DFT results

orthorhombic TiCuGaAl (Pmmm) by r2SCAN => energy above hull 0.0 meV/atom, cohesive energy 4.17 eV/atom, states at Fermi level 0.40 per eV per atom, unenhanced Sommerfeld coefficient 3.76 mJ/(mol K²), density 6.04 g/cm³
orthorhombic Sr4SnSbO (Cmcm) by r²SCAN+rVV10 => energy above hull 99 meV/atom, cohesive energy 3.98 eV/atom, states at Fermi level 0.48 per eV per atom, unenhanced Sommerfeld coefficient 7.91 mJ/(mol K²), density 4.70 g/cm³, formation energy with spin-orbit coupling -1.567 eV/atom
orthorhombic TiMo5 (Cmmm), constrained to the VMo5 lattice by PBEsol+DMFT => electronic heat capacity coefficient γ 6.708 mJ/(mol K²)
Ni7PtSi8 (P-1) by r²SCAN, harmonic => vibrational entropy at 298 K by r2SCAN 381 J/(mol K), highest phonon at Γ without the LO shift by r2SCAN 431 cm⁻¹, most imaginary phonon (negative, or 0 if there is none) by r2SCAN 0 cm⁻¹, lowest optical phonon at Γ (negative if imaginary) by r2SCAN 92 cm⁻¹, mean phonon frequency by r2SCAN 253 cm⁻¹, zero-point energy by r2SCAN 47.1 meV per atom
trigonal SrMg2Bi2 (P-3m1) by r²SCAN+rVV10, quasi-harmonic to first order, at constant pressure, with the electrons' part, if any => heat capacity at constant pressure at 300 K by r2SCAN 121.5 J/(mol K)
OsSiTe (Pmn21), element: Te by a learned potential, harmonic, on a structure that the potential relaxed and DFT didn't => ratio of the lowest phonon gap's upper edge to its lower (1 if there is no gap) by a learned potential 1.26, zero-point energy by a learned potential 39.7 meV per atom, vibrational entropy at 298 K by a learned potential 84.9 J/(mol K), mean frequency of Te's vibrations by a learned potential 165 cm⁻¹, root-mean-square displacement of Te along one axis at 298 K by a learned potential 0.057 Å
LaNi4Sn6 (Fmm2) by r2SCAN => energy above hull 104 meV/atom, cohesive energy 4.10 eV/atom, states at Fermi level 0.47 per eV per atom, unenhanced Sommerfeld coefficient 12.2 mJ/(mol K²), density 8.25 g/cm³, formation energy with spin-orbit coupling -0.276 eV/atom
tetragonal NiSn2 (I4/mcm) by PBEsol+DMFT => electronic heat capacity coefficient γ 3.555 mJ/(mol K²)